Computed values

Task: estimate the PET-OMAD-S (machine-learned potential) result for Nb2Mo5 intermetallic [C2/m] (remark: without LO-TO splitting).
Answer: top zone-centre optical mode 254 cm^-1

Task: estimate the r2SCAN result for MgZrN2 (magnesium zirconium nitride) [R-3m].
Answer: magnetization M 0.00 μB per atom

Q: What does PBEsol give for AgF2H [R-3m]?
A: The B0 is 46 GPa.

Q: What does r2SCAN give for Pd4PtCu7 intermetallic [P-3m1]?
A: The ωp is 6.40 eV, the RMS Fermi velocity is 6.93 ×10⁵ m/s, the figure of merit ρ0λ is 8.92 ×10⁻¹⁶ Ω m², the smallest principal plasma frequency is 5.00 eV, the maximum plasma energy ħω_p is 7.00 eV and the figure of merit ρλ along the optimal transport axis is 7.16 ×10⁻¹⁶ Ω m².

Q: What does r2SCAN give for Lu3Pt intermetallic [Pnma]?
A: The theoretical band gap with SOC is 0.00 eV.

Task: estimate the PBEsol result for V5Al intermetallic [Cmmm].
Answer: theoretical energy gap 0.00 eV

Task: estimate the r2SCAN+rVV10 result for SmSI [R-3m].
Answer: electron density-of-states effective mass 3.9 mₑ, conduction-band effective DOS at 300 K 2e+20 cm⁻³, energy separation between the two lowest conduction bands 0.65 eV, hole effective mass 0.89 mₑ, density-of-states mass md* for holes 0.90 mₑ and hole effective density of states (Nv) at 300 K 2.1e+19 cm⁻³

Task: estimate the BEEF-vdW result for Ca2In intermetallic [I4/mmm].
Answer: formation enthalpy -0.31 eV/atom

Task: estimate the r2SCAN result for CoIrSn4 intermetallic [P4/mmm].
Answer: main component Vzz of the EFG tensor at Co -0.87 ×10²¹ V/m², quadrupole asymmetry parameter for cobalt 0.00, abs(CQ) for Co 8.83 MHz, highest ν_NQR(Co) 1.89 MHz, main component Vzz of the EFG tensor at Sn 2.79 ×10²¹ V/m² and quadrupole asymmetry parameter for tin 0.63

Task: estimate the r2SCAN result for FeNi2GaN (iron nickel gallium nitride) [P4/mmm].
Answer: saturation magnetisation μ_0M_s 0.48 T and P(EF) 7 %

Q: What does r2SCAN give for ordered Mg0.2Cd0.8Te [I-4m2] (-1% (001) biaxial strain)?
A: The strain-induced change in total energy is 0.866 meV atom⁻¹ and the average of the two in-plane principal stresses (tension taken as positive) is -0.403 GPa.

Q: What does r2SCAN give for SrCoGa2 [Cmcm]?
A: The ⟨V_Bader⟩(Sr) is 20.1 Å³, the ⟨V_Bader⟩(Co) is 17.2 Å³ and the ⟨V_Bader⟩(Ga) is 22.5 Å³.